DFT-r2SCAN gives Zr2Ge in I4/mmm a Zr-4d N(EF) per eV per Zr atom of 0.67, a Ge-4s N(EF) per eV per Ge atom of 0.006 and a Ge-4p N(EF) per eV per Ge atom of 0.12.

DFT-r2SCAN gives VGaO4 in Pnc2 an absolute value of eQV_zz/h at the vanadium nucleus of 8.07 MHz and a highest V NQR frequency of 1.55 MHz.

DFT-r2SCAN predicts that Zn2Sm in Imma has an electron–phonon coupling constant λ of 0.70, a relative contribution of the three lowest phonon branches to λ of 34 %, a superconducting transition temperature neglecting 4f magnetic moments of 2.9 K, a SC transition temperature including gap anisotropy in the absence of 4f moments of 3.1 K, a McMillan Tc neglecting 4f magnetic moments of 3.2 K and an Allen–Dynes Tc neglecting 4f magnetic moments of 3.3 K.

r²SCAN+rVV10 gives Bi2Te2Se in R-3m an E_exfol of 18.3 meV Å⁻², an E_exfoliation of 59 meV per atom and a monolayer ionization energy of 5.65 eV.

MACE-MPA-0 (machine-learned potential) predicts that Cs2NaCoC6N6 in Fm-3m (+1.2% biaxial strain in the (001) plane) has a cell volume per atom of 21.3 Å³/atom.

DFT-HSE06 predicts that PrCuAl3 in I4mm has a net magnetic moment μ of 0.42 Bohr magnetons per atom.

Stillinger-Weber (force field) predicts that Zn3CdS4 in P-4m2 has a cell volume per atom of 21.0 Å³/atom.

r²SCAN+rVV10 gives amorphous Al49Si28Hf23 oxide (remark: a learned potential made the glass; this method failed its lab check; its conductivities tend to be low) a thermal conductivity at 600 K from Allen-Feldman theory of 1.07 W/(m K).